La₄Ni₂O₁₂TiZr (P-1) was studied in r2SCAN+U, where its total magnetic moment equals 0.00 μB per formula unit.

AlAsO4 (Pbcn) was studied in r2SCAN, where its magnetic moment equals 0.00 μB per formula unit.

Ca₅Te₁₁Y₄ (R-3m) was studied in r2SCAN+rVV10, where its total magnetic moment per formula unit equals 0.00 μB.

Within r2SCAN+rVV10, MnGeTe3 (R-3) is found to have a magnetic moment per formula unit of 4.0 μB.

SmTl (Pm-3m) was studied in HSE06 (remark: other calculations of this phase find no net moment), where its M_tot per f.u. equals 5.82 μ_B.

Within OFR2, GaMg₆Sn₂ (Immm) is found to have a total magnetic moment of 0.00 μB per formula unit.

Within r2SCAN+rVV10, IPtTe₂ (P2/m) is found to have a total spin moment per formula unit of 0.00 μB.

AlCCrTa (P-6m2) was studied in HSE06 (remark: another spin order may be lower), where its magnetic moment equals 2.16 μB per formula unit.

Ge₃NiY (Cmmm) was studied in r2SCAN, where its magnetic moment equals 0.00 μB/formula unit.

Within r2SCAN, CeNi₄Y (F-43m) is found to have a net magnetic moment of 0.54 μB/formula unit.

Within PBE, CuLa₄LiO₈ (Cmmm) is found to have a magnetic moment of 0.00 μB/formula unit.

Within HSE06, GeS₈V₃ (Immm) (remark: another spin order may be lower) is found to have a magnetic moment of 3.0 μB per formula unit.

CaNi2Zn3 (P6/mmm) was studied in r2SCAN, where its magnetic moment equals 0.00 μB/formula unit.

Within r2SCAN, Cs₂F₂Fe₂O₃ (R-3c) is found to have a total spin moment per formula unit of 0.00 μB.

Within LDA, PdAl2 (Fm-3m) is found to have a total spin moment of 0.00 μB per formula unit.

NPTiU (P4/nmm) was studied in r2SCAN+rVV10 (remark: the magnetic order is undecided), where its net moment per formula unit equals 1.37 μB.

CePdSn (P-62m) was studied in r2SCAN, where its magnetic moment equals 0.00 μB per formula unit.

defect chalcopyrite Al₂HgSe₄ was studied in r2SCAN, where its M_tot per f.u. equals 0.00 μ_B.

Within HSE06, Ag₂AuTe₆Y₃ (P31m) is found to have a magnetic moment per formula unit of 0.00 μB.

CoSi₂Zr₆ (P-62m) was studied in r2SCAN, where its magnetic moment equals 0.00 μB per formula unit.

inverse Heusler CoFe₂Ga was studied in revTPSS, where its total spin moment equals 5.20 μB per formula unit.

Within r2SCAN, AuCo₄Sc (F-43m) is found to have a total spin moment of 6.4 μB per formula unit.

CoO₆Sc₂V (R3) was studied in r2SCAN (remark: another spin order may be lower), where its magnetic moment per formula unit equals 4.0 μB.

Within PW91, L11 NiCu (R-3m) is found to have a magnetic moment of 0.00 μB/formula unit.

Within PBEsol, Fe₆MnPt (Cmmm) (remark: another spin order may be lower) is found to have a magnetic moment of 16.91 μB per formula unit.

Within r2SCAN, CuMn₇N₂ (P4/mmm) (remark: another spin order may be lower) is found to have a total magnetic moment of 21.39 μB/formula unit.

FeInY (C2/m) was studied in LDA, where its magnetic moment equals 0.41 μB/formula unit.

Ag₃S₂Se (I-4m2) was studied in r2SCAN, where its magnetic moment equals 0.00 μB/formula unit.

Within rSCAN, InMnMoO₆Sc (R3) (remark: another spin order may be lower) is found to have a magnetic moment of 7.0 μB/formula unit.

Within r2SCAN, CoCs₃O₄Rb₃ (P6₃mc) is found to have a M_tot per f.u. of 0.00 μ_B.

Bi₅GdGe₅MnTe₁₅ (Cm) was studied in r2SCAN+rVV10 (remark: the magnetic order is undecided), where its magnetic moment per formula unit equals 12.00 μB.

Within LDA+U, Eu₂H₆Mn (P-3m1) (remark: another spin order may be lower) is found to have a net moment per formula unit of 14.97 μB.